Ir1 Ni1 in No. 123
functional: r2SCAN
calculated E$_{gap}$ with SO coupling: 0.00 eV

SbAs2P in R3m
functional: HSE06
calculated E$_{gap}$ with SO coupling: 0.00 eV

Al1 Cr1 Fe1 W1 in No. 216
functional: r2SCAN
calculated E$_{gap}$ with SO coupling: 0.00 eV

In$_{x}$Al$_{1-x}$P (x = 0.492) in No. 216, chemically disordered alloy
functional: HSE06
calculated E$_{gap}$ with SO coupling: 2.28 eV
calculated smallest direct band-gap energy E$_{g}$,dir: 2.64 eV
calculated band gap bowing parameter: 0.12 eV

CuAlS0.214Se1.786 in I-42d, random alloy
functional: HSE06
calculated E$_{gap}$ with SO coupling: 2.34 eV
calculated band gap bowing parameter: 0.17 eV

Ge$_{2.222}$Si$_{0.778}$N$_{4}$ in No. 176, chemically disordered alloy
functional: HSE06
calculated E$_{gap}$ with SO coupling: 4.32 eV

O9 Pt3 Sr2 in No. 197
functional: r2SCAN
calculated E$_{gap}$ with SO coupling: 0.00 eV

Ge1 Pt3 in No. 12
functional: r2SCAN
calculated E$_{gap}$ with SO coupling: 0.00 eV

Au3 Cu2 Zn2 in No. 12
functional: r2SCAN
calculated E$_{gap}$ with SO coupling: 0.00 eV

Ba1 Te2 Y1 in No. 160
functional: r²SCAN+rVV10
calculated E$_{gap}$ with SO coupling: 0.00 eV

In1 Li4 O8 Rh3 in No. 166
functional: HSE06
calculated E$_{gap}$ with SO coupling: 3.28 eV

niobium ditelluride in No. 166
functional: r²SCAN+rVV10
calculated E$_{gap}$ with SO coupling: 0.00 eV
lab value: NbTe2 (phase not stated): band gap = 0 eV (metallic, no gap)

Ni1 Pt14 W1 in No. 123
functional: r2SCAN
calculated E$_{gap}$ with SO coupling: 0.00 eV

Au1 Sb1 Sr1 in No. 194
functional: HSE06
calculated E$_{gap}$ with SO coupling: 0.00 eV

Y6AgAu5 in Cmmm
functional: r2SCAN
calculated E$_{gap}$ with SO coupling: 0.00 eV

Al1 Au4 Ca2 Si3 in No. 115
functional: r2SCAN
calculated E$_{gap}$ with SO coupling: 0.00 eV

Hf1 In1 Rh1 Ru1 in No. 216
functional: r2SCAN
calculated E$_{gap}$ with SO coupling: 0.00 eV

Ge1 La1 Pt1 Si2 in No. 107
functional: r2SCAN
calculated E$_{gap}$ with SO coupling: 0.00 eV

Sb7 Si1 Zr4 in No. 6
functional: r2SCAN
calculated E$_{gap}$ with SO coupling: 0.00 eV

SnSe in Fmm2
functional: HSE06
calculated E$_{gap}$ with SO coupling: 0.00 eV
lab value: SnSe (α, Pnma): band gap = 0.86 eV

Bi2 Ca1 Pd2 in No. 11
functional: HSE06
calculated E$_{gap}$ with SO coupling: 0.00 eV
lab value: Bi2 Ca1 Pd2 (CaBe2Ge2 type, P4/nmm): band gap = 0 eV (a metal, no gap)

hafnium silicon selenide in No. 129
functional: HSE06
calculated E$_{gap}$ with SO coupling: 0.00 eV

CuSbTe2 in R-3m
functional: HSE06
calculated E$_{gap}$ with SO coupling: 0.00 eV

Ba4 Bi1 P1 in No. 123
functional: r²SCAN+rVV10
calculated E$_{gap}$ with SO coupling: 0.00 eV